First-principles data

Formula  Space group  Theory  Remark  Ratio of bulk modulus to shear modulus  P-wave velocity V$_P$ [km s⁻¹]  v$_t$ [km s⁻¹]  Mean sound speed [km s⁻¹]  Debye temperature (Θ$_D$) [K]  κ$_L$,min [W/m·K]
Mn$_2$PdPt$_9$  #123  DFT-r2SCAN  metallic, and in good metals electrons carry most of the heat  2.76  4.36  2.16  2.42  292  0.79
Y$_3$Pd$_3$In$_2$Sn  #38  DFT-r2SCAN  metallic, and in good metals electrons carry most of the heat  2.52  4.34  2.21  2.48  264  0.63
Dion–Jacobson CsBiNb2O7  -  DFT-r2SCAN  -  1.59  4.32  2.53  2.80  334  0.84
Ag$_2$In$_2$GeO$_6$  #12  DFT-r2SCAN  -  2.96  4.56  2.20  2.47  301  0.84
Ti$_4$NbPd$_3$  #123  DFT-r2SCAN  metallic, and in good metals electrons carry most of the heat  3.82  5.10  2.25  2.54  299  0.84
Ti2Ni9As  P4/mmm  DFT-r2SCAN  metallic, and in good metals electrons carry most of the heat  2.15  6.31  3.38  3.77  500  1.4
Rh3Se4  P-1  DFT-r2SCAN  metallic, and in good metals electrons carry most of the heat  2.47  4.56  2.34  2.62  295  0.73
Y$_3$Si  #62  DFT-r2SCAN  metallic, and in good metals electrons carry most of the heat  1.58  4.95  2.90  3.21  315  0.65
YSc$_3$Rh$_2$  #26  DFT-r2SCAN  metallic, and in good metals electrons carry most of the heat  5.79  4.31  1.61  1.83  198  0.55
C9H13ClNO2P  P-1  r²SCAN+rVV10  -  1.69  3.44  1.98  2.20  305  0.89
Sr2Ca3Rh2  C2/m  DFT-r2SCAN  metallic, and in good metals electrons carry most of the heat  2.00  3.58  1.96  2.19  209  0.43
La$_2$PtAgGe$_4$  #38  DFT-r2SCAN  metallic, and in good metals electrons carry most of the heat  2.37  4.15  2.16  2.42  258  0.60